Calculated properties

BaAu2In in P63/mmc was studied in r2SCAN, where its position of the reflectivity dip equals 410 nm and its minimum reflectance of the dip equals 29 %.
BaSi6 in No. 63 was studied in r2SCAN, where its Tc with μ* = 0.10 equals 5.5 K and its Tc with μ* = 0.16 equals 2.5 K.
Within HSE06, a phosphorus antisite on the aluminum site (P_Al) in Ga7AlP8 in No. 216 is found to have a (+2/+1) CTL above the VBM of 1.13 eV, a (+2/+1) CTL below the CBM of 1.14 eV, a (+1/0) CTL above the VBM of 1.41 eV, a donor ionization energy (+1/0) of 0.86 eV, an acceptor ionization energy (0/-1) of 2.00 eV and a (0/-1) CTL below the CBM of 0.26 eV.
La3IrAl3Sn2 in P-62m was studied in r2SCAN, where its stiffness coefficient c11 equals 103 GPa, its stiffness coefficient c12 equals 47.3 GPa, its stiffness coefficient c13 equals 54.4 GPa, its stiffness coefficient c33 equals 153 GPa and its stiffness coefficient c44 equals 69.6 GPa.